Within MACE-MPA-0 (machine-learned potential), CuZnSi2O6 (R3) is found to have a cell volume (hexagonal axes, Z = 3) of 280.3 Å³. Within HSE06, ThNF (thorium nitride fluoride) (R-3m) is found to have a volume of the conventional unit cell (hexagonal axes) of 281.0 Å³ and a number of atoms in the cell of 18. face-centered cubic platinum was studied in PBEsol, where its cell volume equals 60.07 Å³ and its number of atoms in the cell equals 4. Within r²SCAN, K2SrTeI2 (Ibam) is found to have a unit cell volume of 2007 Å³ and a number of atoms in the cell of 48. Within HSE06, Cd2Pt3 (P-3m1) is found to have a unit cell volume (Z = 1) of 83.23 Å³ and a volume per atom of 16.65 Å³. Sc3In2Al3N8 (C2/m) was studied in PET-OMat-S (machine-learned potential), where its unit-cell volume equals 347.4 Å³ and its number of atoms in the cell equals 32. Bi3SrBaSb3 (P-4m2) was studied in PBE, where its unit cell volume (8 atoms) equals 257.6 Å³ and its volume per atom equals 32.20 Å³. UGd2Se5 (Pnma) was studied in r²SCAN, where its cell volume equals 802.9 Å³ and its number of atoms in the cell equals 32. Al2Sr3Ge2 (Immm) was studied in PBEsol, where its unit-cell volume equals 384.9 Å³ and its number of formula units Z equals 2. Within r2SCANh, Heusler SnMnRh2 (Fm-3m) is found to have a unit cell volume (Z = 4) of 243.7 Å³. Rh4AlGa3Ge2 (Cm) was studied in PET-OMat-S (machine-learned potential), where its unit cell volume (20 atoms) equals 319.0 Å³. Ag7AuZn8 (Pm-3m) was studied in PBE, where its unit cell volume (16 atoms) equals 258.2 Å³.